crystal  symmetry  theory  result
ilmenite-type MgSnO3  R-3, #148  the Bethe-Salpeter equation (on r2SCAN's bands)  BSE-calculated electron–hole binding energy of the lowest-lying spin-singlet exciton 0.356 eV; singlet–triplet energy gap ΔEST 54.6 meV; lowest bright exciton oscillator strength for optimally polarised light 2.1 per nm³; total oscillator strength per unit volume of the lowest-energy bright exciton 1.43 per nm³; energy difference ΔE between the first non-dark singlet state and the lowest singlet state 0.000 meV; splitting between the lowest singlet and the lowest bright exciton 0.000 meV
Ca2HBr2F  P-4m2, #115  the Bethe-Salpeter equation (on r2SCAN's bands)  BSE-calculated electron–hole binding energy of the lowest-lying spin-singlet exciton 0.687 eV; splitting between the lowest singlet and the lowest bright exciton 0.000 meV; energy difference ΔE between the first non-dark singlet state and the lowest singlet state 0.000 meV; total oscillator strength per unit volume of the lowest-energy bright exciton 3.80 per nm³; lowest bright exciton oscillator strength for optimally polarised light 11.4 per nm³; singlet–triplet energy gap ΔEST 378.4 meV